Compound & Space group & Theory & Remark & Energy above the convex hull [meV per atom] & Density [g cm⁻³] & net moment μ$_{net}$ not counting the holmium 4f electrons [μB per formula unit] \\
\hline
Cu$_{2}$HoGdO$_{4}$ & P$\bar{3}$m1 & r²SCAN & 4f levels left out & 27 & 6.87 & 0.00 \\